Calculated properties

Within r²SCAN, chalcopyrite ZnSiP2 [I-42d] is found to have a ⟨q_Bader⟩(Zn) of 0.67 e, a ⟨q_Bader⟩(Si) of 2.13 e and a ⟨q_Bader⟩(P) of -1.40 e. CsHF3 [P21/c] was studied in r²SCAN, where its ⟨q_Bader⟩(Cs) equals 0.95 e, its ⟨q_Bader⟩(H) equals 0.73 e and its ⟨q_Bader⟩(F) equals -0.56 e. Within r²SCAN, V3PtN [C2/m] is found to have a ⟨q_Bader⟩(V) of 1.00 e, a ⟨q_Bader⟩(Pt) of -1.26 e and a ⟨q_Bader⟩(N) of -1.73 e. Within r²SCAN, Nb12RuSn3 [Pmmm] is found to have a ⟨q_Bader⟩(Nb) of 0.39 e, a ⟨q_Bader⟩(Ru) of -1.62 e and a ⟨q_Bader⟩(Sn) of -1.00 e. CdIrCl6 [C2] was studied in r2SCAN+rVV10, where its ⟨q_Bader⟩(Cd) equals 1.20 e, its ⟨q_Bader⟩(Ir) equals 1.23 e and its ⟨q_Bader⟩(Cl) equals -0.41 e. Within r²SCAN, CePdGa [Pnma] is found to have a ⟨q_Bader⟩(Ce) of 1.40 e, a ⟨q_Bader⟩(Pd) of -1.17 e and a ⟨q_Bader⟩(Ga) of -0.23 e. Within r²SCAN, Co2NiPtAl4 [R-3m] is found to have a ⟨q_Bader⟩(Co) of -1.30 e, a ⟨q_Bader⟩(Ni) of -2.07 e, a ⟨q_Bader⟩(Pt) of -3.27 e and a ⟨q_Bader⟩(Al) of 1.99 e. Within r2SCAN+U, RbPb2MoF8 [P2/m] is found to have a ⟨q_Bader⟩(Rb) of 0.90 e, a ⟨q_Bader⟩(Pb) of 1.62 e, a ⟨q_Bader⟩(Mo) of 2.18 e and a ⟨q_Bader⟩(F) of -0.79 e.